Formula, Symmetry, Case, Method, Remark, Dissociation barrier of adsorbed CO2 (r2SCAN) [eV], "Ea(CO2(g) dissociative adsorption, r2SCAN) [eV]", Transition-state (TS) energy for CO2 splitting at the r2SCAN level [eV]
In20Au4CuRh5LiNa, Cm, (100) surface, DFT (r2SCAN), "on the NaCuAuIn2 side of (100), C next to Cu and Na, O to In and Na", 1.48, 0.62, 0.62